First-principles data

With r²SCAN, we obtain for tetragonal SrNiRhGe$_{2}$ (P4/nmm) an absorptive part of the interband relative permittivity at 3 eV of 9.3 and an absorptive part of the interband relative permittivity at 5 eV of 7.3. Calculations on hexagonal La$_{3}$RhIn$_{5}$ (P$\bar{6}$2m) with r²SCAN yield an absorptive part of the interband relative permittivity at 0.5 eV of 31, an absorptive part of the interband relative permittivity at 0.75 eV of 30, an absorptive part of the interband relative permittivity at 1 eV of 26, an absorptive part of the interband relative permittivity at 1.25 eV of 33, an absorptive part of the interband relative permittivity at 1.5 eV of 27 and an absorptive part of the interband relative permittivity at 2 eV of 22. With r²SCAN, we obtain for hexagonal Ba$_{3}$Al$_{5}$ (P6$_{3}$/mmc) an absorptive part of the interband relative permittivity at 0.5 eV of 34, an absorptive part of the interband relative permittivity at 0.75 eV of 43, an absorptive part of the interband relative permittivity at 1 eV of 30, an absorptive part of the interband relative permittivity at 1.25 eV of 21, an absorptive part of the interband relative permittivity at 1.5 eV of 22 and an absorptive part of the interband relative permittivity at 2 eV of 19. With r²SCAN, we obtain for cubic TiRhCuGa (F$\bar{4}$3m) an absorptive part of the interband relative permittivity at 0.5 eV of 25, an absorptive part of the interband relative permittivity at 0.75 eV of 7.1, an absorptive part of the interband relative permittivity at 1 eV of 8.4, an absorptive part of the interband relative permittivity at 1.25 eV of 35, an absorptive part of the interband relative permittivity at 1.5 eV of 21 and an absorptive part of the interband relative permittivity at 2 eV of 22.